{"compound": "C54 TiGe2", "space_group": "Fddd", "system": "+1% biaxial strain in the (010) plane, other dimensions held", "method": "r2SCAN+SOC", "density of states within about 0.2 eV of the Fermi level [states/eV per atom]": 0.345, "energy relative to the unstrained cell [meV/atom]": 3.592, "mean in-plane stress, positive in tension [GPa]": 3.486}
{"compound": "Ta2Ge", "space_group": "I4/mcm", "method": "r2SCAN", "superconducting gap [meV]": 0.51, "gap spread [%]": 68, "London penetration depth [nm]": 68, "coherence length [nm]": 97, "Sommerfeld coefficient with phonon enhancement [mJ/(K² mol of formula units)]": 6.9, "states of both spins at Fermi level [per eV per atom]": 0.58}
{"compound": "LiMoOBrF4 (1-10) surface", "space_group": "P1", "method": "r2SCAN+rVV10", "surface energy [J/m2]": 0.2}
{"compound": "Rb2TlNpBr6", "space_group": "P21/c", "method": "r2SCAN+U", "other spins edge below the valence band top [eV]": 1.10, "other spins edge above the conduction band bottom [eV]": 0.65}
{"compound": "HfSSe", "space_group": "P3m1", "method": "LDA", "calculated band gap [eV]": 0.2}
{"compound": "BaSnO3(110) [Pm-3m] covered by LaInO3(100) [Pnma]", "method": "r2SCAN+rVV10 with dielectric-dependent hybrid r2SCAN band edges", "remark": "this method missed its lab check", "valence offset (film less substrate) [eV]": 0.49, "conduction offset (film less substrate) [eV]": 2.15, "expt.": "the interface of BaSnO3 with LaInO3 (perovskite): conduction band offset 1.6 eV (in size, approximate)"}
{"compound": "Ba6Mg2MnHfMo2O18", "space_group": "Immm", "method": "r2SCAN", "largest atomic moment [μB]": 2.50, "magnetisation [T]": 0.00, "lead of parallel spins over the best other order [meV per magnetic atom]": -3}
{"compound": "Nb8O3(PO4)(P2O7)7", "space_group": "P1", "method": "r2SCAN", "energy above hull [meV/atom]": 26, "cohesive energy [eV/atom]": 5.81, "density [g/cm³]": 3.26}
{"compound": "Bi2Si3O9", "space_group": "P63/m", "system": "Co replacing Bi (CoBi), 1/4 substitution", "method": "PBEsol", "calculated widest gap near the Fermi level [eV]": 2.238, "calculated gap between filled and empty levels [eV]": 0.556}
{"compound": "Pnma CaTiO3(001) on F-43m GaAs(110)", "method": "r2SCAN+rVV10 with HSE06 band edges", "valence offset (film less substrate) [eV]": -3.66, "conduction offset (film less substrate) [eV]": -1.04}
{"compound": "AgCuZrSe3", "space_group": "P21/m", "method": "r2SCAN shifted to the HSE06 gap", "refractive index at 589 nm (at 10° from a)": 3.95, "refractive index at 589 nm (at 25° from c)": 4.11, "refractive index at 589 nm (along b)": 4.23}
{"compound": "MgAl2SiO6", "space_group": "P-3m1", "method": "rev-vdW-DF2", "volume [Å³/atom]": 10}
{"compound": "Hf2Te3SCl4", "space_group": "Cm", "method": "HSEsol", "calculated band gap [eV]": 1.4}
{"compound": "Al11O15N", "space_group": "P1", "method": "r2SCAN", "isochoric specific heat at 298 K [J/(g K)]": 0.772}
{"compound": "Co3NiGe4", "space_group": "C2/m", "method": "PBEsol", "energy of formation [eV/atom]": -0.3}
{"compound": "YIrZn2", "space_group": "Pnma", "method": "r2SCAN", "field gradient Vzz (Y) [×10²¹ V/m²]": -8.18, "field gradient's asymmetry (Y)": 0.55, "field gradient Vzz (Zn) [×10²¹ V/m²]": 9.56, "field gradient's asymmetry (Zn)": 0.61, "quadrupole coupling size (Zn) [MHz]": 28.2, "highest NQR line (Zn) [MHz]": 7.96}